{"compound": "Pa-3 palladium diarsenide (100) deposited on P-4m2 InGaAs2(100) [zincblende (110)]", "method": "r²SCAN+rVV10", "remark": "this method failed a lab check: work of separation", "ideal work of separation (W_sep) [J/m²]": 1.14}
{"compound": "sodium chloride (001) (rock salt structure) with a rhodium(111) overlayer", "method": "r²SCAN+rVV10", "remark": "this method failed a lab check: a work of adhesion's change between two substrates", "separation work [J/m²]": 0.54, "interfacial work of adhesion (bounded above by 2γ of the metal) [J/m²]": 0.54, "contact angle θ [deg]": 143}